Formula, Theory, Least direct gap by evGW0 [eV], expt.
beta-gallium monosulfide, evGW0 from r²SCAN, 3.25, smallest direct gap = 3.05 eV (hexagonal)